PET-OMat-S (machine-learned potential) run on tetragonal IrErSi₃ (space group I4mm, no. 107) finished: elastic stiffness coefficient c44 = 54.05 GPa, polycrystalline Poisson's ratio ν (Hill average) = 0.331, isotropic aggregate V_P = 4.757 km/s, aggregate shear-wave velocity V_S = 2.390 km/s, Debye temperature from elastic wave velocities = 310.0 K
DFT-HSE06 run on trigonal B₄N₂PAs (space group P3m1, no. 156) finished: elastic stiffness coefficient c44 = 159.6 GPa, polycrystalline Poisson's ratio ν (Hill average) = 0.184, calculated Vickers hardness (empirical relation) = 26.36 GPa, isotropic aggregate V_P = 10.59 km/s, aggregate shear-wave velocity V_S = 6.589 km/s, Debye temperature from elastic wave velocities = 1034 K
MACE-MPA-0 (machine-learned potential) run on CoPt2Ni3Si6 (space group P4mm) finished: elastic stiffness coefficient c44 = 86.82 GPa, polycrystalline Poisson's ratio ν (Hill average) = 0.335
MEAM (force field) run on tetragonal Ni₉Fe₂Cr (space group P4/mmm, no. 123) finished: elastic stiffness coefficient c44 = 108.7 GPa, polycrystalline Poisson's ratio ν (Hill average) = 0.300, isotropic aggregate V_P = 5.905 km/s, aggregate shear-wave velocity V_S = 3.155 km/s, Debye temperature from elastic wave velocities = 469.1 K
MACE-MPA-0 (machine-learned potential) run on CoAuCuIn3 (space group P-3m1) finished: elastic stiffness coefficient c44 = 30.12 GPa, polycrystalline Poisson's ratio ν (Hill average) = 0.371, isotropic aggregate V_P = 3.342 km/s, aggregate shear-wave velocity V_S = 1.512 km/s, Debye temperature from elastic wave velocities = 186.7 K
PET-MAD-S 1.6 (machine-learned potential) run on trigonal Ge₄Si₇C (space group P3m1, no. 156) finished: elastic stiffness coefficient c44 = 51.91 GPa, polycrystalline Poisson's ratio ν (Hill average) = 0.245, calculated Vickers hardness (empirical relation) = 8.297 GPa, isotropic aggregate V_P = 6.744 km/s, aggregate shear-wave velocity V_S = 3.917 km/s, Debye temperature from elastic wave velocities = 482.5 K
DFT-r2SCAN run on cubic RuNb₃ (space group Fm3̄m, no. 225) finished: elastic stiffness coefficient c44 = 68.41 GPa, polycrystalline Poisson's ratio ν (Hill average) = 0.321, isotropic aggregate V_P = 5.942 km/s, aggregate shear-wave velocity V_S = 3.050 km/s, Debye temperature from elastic wave velocities = 398.5 K
PET-OMat-S (machine-learned potential) run on tetragonal Bi₂SnCd (space group P4/mmm, no. 123) finished: elastic stiffness coefficient c44 = 5.85 GPa, polycrystalline Poisson's ratio ν (Hill average) = 0.413